Calculated properties

| crystal | symmetry | functional | conventional cell volume [Å³] | number of atoms in the cell | volume per atom [Å³] |
|---|---|---|---|---|---|
| Cs4PoO5 | I4, No. 79 | DFT (r2SCAN) | 494.0 | 20 | 24.70 |